{"formula": "SnBa₃S₅", "sg": "I4/mcm", "xc": "DFT-PBEsol", "unit cell volume [Å³]": 1004, "number of atoms in the cell": 36}
{"formula": "AlRh₂Li", "sg": "Fm3̄m", "xc": "GAM", "unit-cell volume (16 atoms) [Å³]": 209.8}